Computed values

## ScZrCo₄ (space group F4̄3m)
DFT-r2SCAN results
spontaneous magnetization: 0.53 T
spin polarisation at the Fermi level: -20 %

## La₆NiAg₂ (space group P2₁/c)
DFT-r2SCAN results
V/N: 31.9 Å³/atom

## Zr₄Nb₃VC₄N₄ (space group P4mm)
DFT-r2SCAN results
density: 7.15 g/cm3
energy relative to the most stable decomposition products: 40 meV/atom
crystal binding energy relative to isolated atoms: 7.26 eV atom⁻¹
D(E_F): 0.27 per eV per atom

## La₂Fe₁₄B (space group P4₂/mnm)
DFT-r2SCAN results
B local moment: -0.24 μB

## LiFeTi2O6 (space group R3)
DFT-r2SCAN results
remark: not the ground state
cell length a: 5.030 Å
c lattice constant: 13.75 Å

## B₂CS (space group I4̄2d)
Boltzmann equation in r2SCAN results
Wigner coherence term as a fraction of the total lattice thermal conductivity at 300 K (r2SCAN, Boltzmann transport): 0.30 %
ratio of κ_L in the most conductive direction to that in the least conductive at 300 K (Boltzmann transport, r²SCAN): 1.12
minimum over directions of the lattice thermal conductivity κ_l at 300 K from r2SCAN Boltzmann transport: 131.54 W m⁻¹ K⁻¹
average phonon broadening relative to mode frequency at 300 K from the BTE with the r2SCAN functional: 0.15 %
r2SCAN BTE lattice thermal conductivity at 300 K, averaged over x, y and z: 136.67 W m⁻¹ K⁻¹

## Li₇TaO₆ (space group R3), lithium self-interstitial
r2SCAN with HSE06 band edges results
remark: further charges may be stable
emission FWHM at 300 K for hole capture in charge state 0: 0.78 eV

## TiGeO₃ (space group I4/m)
r2SCAN+U+rVV10 shifted to the HSE06 gap results
calculated absorption edge offset above E_g: 1.01 eV
direct absorption onset at α = 10 μm⁻¹: 3.99 eV
589 nm absorption coefficient due to k-conserving transitions: 0.00 per μm
ideal solar cell efficiency η (thickness L = 0.5 μm, direct absorption): 4.8 %

## ordered Mg₀.₇₅Hg₀.₂₅Te (space group P4̄3m)
r2SCAN + spin-orbit coupling results
σ/τ at zero doping and T = 900 K: 0.0017 ×10¹⁸ per Ω m s

## SrSnO3 (space group Imma), Sr vacancy
r2SCAN with HSE06 band edges results
remark: The perfect crystal gains by a distortion that a defect or a carrier set off in another calculation, so it is probably unstable at 0 K, and these numbers are for the undistorted form
charge-state transition level (2-/1-) referenced to the VBM: 1.22 eV
charge-state transition level (2-/1-) under the CBM: 2.25 eV

## Ca₂PtO₄ (space group Cmmm)
DFT-HSE06 results
calculated E_gap: 3.14 eV

## Ni₅Ge₂ (space group P6₃cm)
DFT-r2SCAN results
modulus of rigidity: 49.1 GPa
Young's modulus (Y): 136 GPa
ν: 0.38
density: 9.06 g/cm3
B: 196 GPa
universal elastic anisotropy index: 0.42

## 1T-ZrS₂ (space group P3̄m1), niobium-on-zirconium substitution
DFT-HSE06 results
zero-phonon line for hole capture in charge state 0: 1.02 eV
relaxation energy for hole capture in charge state 0: 0.36 eV
average phonon energy for hole capture in charge state 0: 37 meV
lower limit on the Huang–Rhys factor for hole capture by a center of charge 0: 9.7
classical barrier ΔE_b for non-radiative hole capture in the 0 charge state: 0.30 eV
luminescence peak if a centre of charge 0 captures a hole radiatively: 0.66 eV

## Zn4(P2S6)3 (space group C2/m), P vacancy, site 4i at 0.02 0 0.85
DFT-HSE06 results
charge-state transition level (0/1+) referenced to the VBM: 1.49 eV
charge-state transition level (0/1+) under the CBM: 1.27 eV
charge-state transition level (1-/0) referenced to the VBM: 1.76 eV
charge-state transition level (1-/0) under the CBM: 1.01 eV

## Li4TaNb3O12 (space group R3), Nb on Ta's site
r2SCAN with HSE06 band edges results
remark: further charges may be stable
luminescence band width at 300 K for capture of an electron by the defect with charge +3: 0.80 eV

## Ba₂Ir₃Pt (space group C2/m)
PET-OMat-S (machine-learned potential) results
bulk modulus B_0: 115 GPa

## NdNi₂Al₅ (space group Immm)
DFT-r2SCAN results
mean E_vac for a set of vacancies: 1.70 eV

## D03 Ta₃W, (110)-oriented surface, t_film = 4.6 Å
optB88-vdW results
E_vac − E_F: 4.83 eV

## FeV3O8 (space group Cm)
r2SCAN+U results
vibrational contribution to the free energy at 50 K: 73 meV/atom
vibrational contribution to the free energy at 100 K: 73 meV/atom
vibrational contribution to the free energy at 200 K: 66 meV/atom
vibrational contribution to the free energy at 298 K: 52 meV/atom
vibrational contribution to the free energy at 600 K: -25 meV/atom
vibrational contribution to the free energy at 1000 K: -182 meV/atom

## Fe4Co (space group Fmmm), (010) surface, 5.9 Å film
PBEsol+DMFT results
max. long-lived d moment (PM state): 2.354 μB
highest instantaneous on-site magnetic moment of the d electrons: 2.657 μB

## Li2PuN2 (space group P-3m1)
DFT-r2SCAN results
resistivity–mean free path product along the worst axis: 325 ×10⁻¹⁶ Ω m²
spin polarization P of the electric current: 100 %

## La2NiIr3Sb4 (space group P-4m2)
DFT-r2SCAN results
formation energy: -0.75 eV atom⁻¹

## Cu₂ZrRuO₆ (space group P2₁)
DFT-r2SCAN results
net magnetization: 0.00 μ_B/atom

## V₆MnRu (space group Amm2)
DFT-r2SCAN results
calculated E_gap: 0.00 eV